Calculated properties

SrBi2O4 (space group C2/m), under uniaxial strain of -2% in the [001] direction / HSE06+D3(BJ) / computed smallest direct gap: 3.809 eV / energy relative to the unstrained cell: 0.780 meV/atom / uniaxial stress, positive in tension: -0.776 GPa
kappa-phase Hf9W4Ni / r2SCAN / mean Bader basin volume (Hf): 17.8 Å³ / mean Bader basin volume (W): 23.3 Å³ / mean Bader basin volume (Ni): 21.9 Å³
P63/mcm Nb5N6(0001) on Pm-3m YbIn(111) / r2SCAN+rVV10 / work of separation: 2.84 J/m² / shortest distance across: 2.40 Å / contact potential: 0.90 eV
Ga4AlN4As (space group I-4m2), at 20 GPa / PBEsol (remark: without LO-TO splitting) / top optical phonon: 753 cm⁻¹
Ca2MnO3 (space group I4/mmm) / r2SCAN+U / volume: 12.8 Å³ per atom
FePt2Zn (space group P4/mmm) / MACE-MPA-0 (machine-learned potential) / volume: 14.3 Å³ per atom
perovskite TbRhO3, at a temperature of 600 K / r2SCAN / frequency below which heat is carried in 100 nm grains (50%): 82 cm-1 / frequency below which heat is carried in 100 nm grains (90%): 410 cm-1
barium peroxide (BaO2) (space group C2/c) / r2SCAN / field gradient Vzz (Ba): 7.53 ×10²¹ V/m² / field gradient's asymmetry (Ba): 0.32 / quadrupole coupling size (Ba): 43.0 MHz / highest NQR line (Ba): 21.9 MHz / field gradient Vzz (O): 28.7 ×10²¹ V/m² / field gradient's asymmetry (O): 0.04
NaHS4 (space group P-1) / r2SCAN+rVV10 / volume: 22.5 Å³ per atom
Zr11Co4Al9 (space group Cmmm) / r2SCAN / Neel temperature: 194 K / mean field temperature: 391 K / Curie Weiss temperature: 111 K / magnon bandwidth: 295 meV / fastest magnon speed: 70 km/s / slowest magnon speed: 17 km/s
rock-salt magnesium selenide (space group Fm-3m), substitutional Cu impurity at the Mg site / r2SCAN with HSE06 band edges (remark: further charges may be stable) / transition level above valence band (0/-1): 1.60 eV / transition level below conduction band (0/-1): 1.05 eV
CsRb2PF6 (space group R3) / PBEsol / lowest optical phonon at the zone centre (negative if imaginary): 54.74 cm⁻¹ / mean electronic relative permittivity: 2.314 / long-wavelength refractive index (mean over directions): 1.521 / birefringence (extraordinary less ordinary index): -0.041
BeCd3Zn6S10 (space group Pm) / OFR2 / mean electron mass: 0.18 electron masses
Sr2BiTaO6 (space group C2/m) / r2SCAN with the gap of HSE06, with independent particles / highest principal refractive index at 450 nm: 2.34
Cu2PO4 (space group P-1) / PBEsol+U / static permittivity: 12.1
Ti2Ge (space group P-62m) / rev-vdW-DF2 / energy of formation: -0.63 eV per atom